{"compound": "CaFe2O4", "space_group": "I41/amd", "experimental value": "CaFe2O4 (Pnma): band gap = 1.9 eV (p-type)", "method": "HSE06 hybrid DFT", "computed E_g^dir [eV]": 3.44}